Simulation summary

Formula & Space group & Functional & Remark & Magnetic moment per formula unit [μB] \\
\hline
orthorhombic Y$_3$MnO$_7$ & #20 & r²SCAN+U & - & 4.00 \\
rhombohedral Mg$_{16}$Sn$_{15}$SiO$_{48}$ & #146 & r²SCANh & - & 0.00 \\
tetragonal CsAuO & #139 & r²SCAN+rVV10 & - & 0.00 \\
rhombohedral Hg$_4$ZnBr$_{10}$ & #166 & r²SCAN+rVV10 & - & 0.00 \\
GdAg2Zn & C2/c & HSE06 hybrid DFT & another spin order may be lower & 7.33 \\
tetragonal La$_2$CoIrN & #123 & r2SCAN meta-GGA & - & 0.00 \\
orthorhombic TaPt & #63 & DFT (PBE) & - & 0.00 \\
orthorhombic BaRhPb & #62 & r²SCAN+rVV10 & - & 0.00 \\
monoclinic In$_2$Ga$_3$P$_3$S$_3$ & #8 & HSE06 hybrid DFT & - & 0.00 \\
tetragonal Ce$_2$Ir$_3$PdSi$_4$ & #115 & HSE06 hybrid DFT & another spin order may be lower & 1.94 \\
cubic Ni$_7$O$_8$ & #225 & r2SCAN meta-GGA & - & 0.00 \\
α-TiO & #12 & r²SCAN+rVV10 & the magnetic order is undecided & 0.00 \\
monoclinic Ag$_2$CuMnO$_4$ & #10 & DFT (PBE) & - & 0.00 \\
orthorhombic RbPbI$_3$ & #62 & r²SCAN+rVV10 & - & 0.00 \\
triclinic PdS$_2$Cl$_6$ & #2 & rev-vdW-DF2 & - & 0.00 \\
triclinic Cu$_3$NiV$_4$O$_{14}$ & #1 & DFT (PBEsol) & doubtful: the cell isn't fully relaxed; another spin order may be lower & 3.00 \\